Simulation summary

Crystal, Symmetry, System, Theory, Remark, Dopant solution energy [eV], Dopant solution enthalpy ΔH_sol at the solid solubility limit [eV], Dopant relaxation volume [Å3], Solute-vacancy binding energy [eV]
cubic W24Mo7Sn, Fm-3m, dilute Sn solute, GGA-PBEsol, with the Sn on W, 1.20, 1.24, 3.5, 0.72